Simulation summary

compound, symmetry, theory, result
AlNa5O4, Pbca, r2SCAN shifted to the HSE06 gap, na(589 nm) 1.60; refractive index along the b axis at 589 nm 1.59; real part of the refractive index for E ∥ c at 589 nm 1.60
HgSe, P4_2/mnm, r2SCAN+rVV10, principal component of the electric field gradient at the selenium site -8.04 ×10²¹ V/m²; asymmetry parameter η of the Se EFG tensor 0.57